{"formula": "SnGeO₃", "sg": "R-3, No. 148", "case": "temperature: 300, carriers: holes, doping: 19", "xc": "DFT-r2SCAN", "AMSET p-type PF_best/PF_worst at room temperature and the optimal doping for the best axis": 1.5, "hole deformation potential [eV]": 3.7, "high-frequency dielectric constant used as input to AMSET": 4.4}